Calculated properties

Compound & Symmetry & Method & Result \\
\hline
tetragonal CsRuAs & P4/nmm, #129 & GGA-PBEsol & volume of the conventional unit cell (6 atoms) 159.7 Å³ \\
Fe2Co5Ni & P4/mmm & GGA-PBEsol & unit cell volume 84.53 Å³; number of atoms in the cell 8; volume per atom 10.57 Å³ \\
tetragonal Sr$_{4}$ZnO$_{5}$ & I4/mmm, #139 & MACE-MPA-0 (machine-learned potential) & unit cell volume 327.5 Å³; number of formula units Z 2 \\
L12 MnNi3 & Pm-3m & GGA-PBEsol & volume of the conventional unit cell (4 atoms) 43.05 Å³ \\
B19 WIr & - & r²SCAN & cell volume 59.83 Å³; number of formula units Z 2 \\
orthorhombic Sr$_{8}$TiSn$_{3}$O$_{16}$ & Immm, #71 & r²SCAN & unit cell volume (56 atoms) 812.6 Å³; volume per atom 14.51 Å³ \\
trigonal Ac$_{2}$O$_{3}$ & P$\bar{3}$m1, #164 & r²SCAN & unit cell volume (Z = 1) 91.70 Å³; volume per atom 18.34 Å³ \\
tetragonal Zn$_{2}$GeTe$_{4}$ & I$\bar{4}$, #82 & GGA-PBEsol & conventional cell volume 405.9 Å³; number of formula units Z 2; volume per atom 28.99 Å³ \\